Simulation summary

r²SCAN+D3 run on monoclinic KClO3 (P21/m) finished: E_form = -0.86 eV atom⁻¹ [experiment: formation enthalpy -93.5 kcal/mol (monoclinic, 298 K)]
r²SCAN+rVV10 with HSE06 band edges run on tetragonal AgMg2AlTe4 (I-42m, No. 121), F_{Te} finished: zero-phonon line for electron capture in charge state 0 = 1.59 eV, structural relaxation energy after a defect of charge 0 captures an electron = 0.52 eV, average phonon energy ⟨ħω⟩ for electron trapping at a defect of charge 0 = 26 meV, lower bound on the electron–phonon coupling strength (Huang–Rhys S) for electron capture at defect charge 0 = 19.9, classical electron capture barrier for charge state 0 = 0.54 eV, emission maximum assuming radiative electron capture by a center of charge 0 = 1.06 eV
r²SCAN with spin–orbit coupling run on SnP2S6 (R3) finished: conductivity-to-relaxation-time ratio (undoped, a direction, 900 K) = 0.00090 ×10¹⁸ per Ω m s, relaxation-time-normalized electrical conductivity of the undoped crystal parallel to the c axis at 900 K = 0.00020 ×10¹⁸ per Ω m s
r²SCAN+rVV10 run on monoclinic C17H17N3O2 (Pc, No. 7) finished: energy spacing of the two uppermost valence bands = 0.00 eV
HSE06 with spin–orbit coupling run on beta-gallium oxide hydroxide (Pmn21, No. 31), hole carriers finished: 600 K Seebeck coefficient when doped to 1e+18 carriers per cubic centimeter = 806 uV/K, 600 K Seebeck coefficient when doped to 1e+19 carriers per cubic centimeter = 608 uV/K, 600 K Seebeck coefficient when doped to 1e+20 carriers per cubic centimeter = 410 uV/K, 600 K Seebeck coefficient when doped to 1e+21 carriers per cubic centimeter = 222 uV/K
HSE06 with spin–orbit coupling run on triclinic BaAg2SnSeS3 (P1, No. 1) finished: intrinsic thermopower at 600 K with a scattering rate proportional to the density of states = -463 uV/K, intrinsic thermopower at 900 K with a scattering rate proportional to the density of states = -294 uV/K
r2SCAN run on tetragonal Y3Ge6N11 (P4bm, No. 100) finished: per-atom electron population of the occupied Y(4d) states = 1.2, mean energy of the filled yttrium 4d states measured from the valence band edge = -2.29 eV, per-atom electron population of the occupied Ge(4s) states = 0.9, mean energy of the filled germanium 4s states measured from the valence band edge = -10.55 eV, per-atom electron population of the occupied Ge(4p) states = 1.2, mean energy of the filled germanium 4p states measured from the valence band edge = -4.19 eV
r2SCAN run on La2NiPt (Amm2) finished: small-sphere absorption in water over the 400–700 nm range = 18 μm²/μm³, small-sphere absorption in water over the 700–1350 nm range = 6.5 μm²/μm³
r²SCAN with spin–orbit coupling run on orthorhombic copper germanium sulphide (Cu2GeS3) (Imm2, No. 44), electron carriers (remark: The undoped crystal's own electrons and holes change the coefficient by 10 μV/K or more up to 10¹⁹ per cm³ at 300 K, up to 10²⁰ at 600 K and up to 10²⁰ at 900 K, and the second set's often at heavier doping and lower temperature too. Those values hang on the overlap, and on giving electrons and holes the same relaxation time. r2SCAN can close a real gap. HSE06 gives these bands a gap of 0.65 eV) finished: (PF/τ)_max (600 K, abs(S) ≥ 100 μV/K) = 23 ×10¹⁰ W/(m K² s)
r2SCAN run on monoclinic Ca2TaVO6 (P21/c, No. 14) finished: magnetization M = 0.00 μB/atom
r²SCAN+rVV10 run on CsKGeTeS2 (C2/m) finished: EFG tensor eigenvalue V_zz for Cs = 3.32 ×10²¹ V/m², η_Q(Cs) = 0.46, magnitude of e²qQ/h at the Cs site = 0.275 MHz, highest nuclear quadrupole resonance frequency of cesium = 0.058 MHz, EFG tensor eigenvalue V_zz for K = 1.12 ×10²¹ V/m², η_Q(K) = 0.62
HISS run on orthorhombic Ti3Nb3Ir2 (Pmm2, No. 25) finished: mean atomic volume = 16.1 A^3/atom
r2SCAN run on orthorhombic HfZrSi (Ima2, No. 46) finished: DOS at the Fermi level = 0.42 per eV per atom
r2SCAN run on tetragonal TiVCu4Zn2 (P4/mmm, No. 123) finished: highest spin moment in any atom-centred sphere = 1.61 μB
r2SCAN run on tetragonal CdIn2SnAs4 (I-42m, No. 121) finished: calculated occupied-unoccupied gap = 0.028 eV
r²SCAN+rVV10 run on monoclinic lead(IV) oxide (PbO2) (C2/m, No. 12), (001) surface plane, 8.4 Å film finished: VBM depth below vacuum = 7.67 eV